Simulation summary

formula	space group	functional	cell volume [Å³]	number of atoms in the cell
Zn2PtO3	P-4m2	DFT (r2SCAN)	146.2	12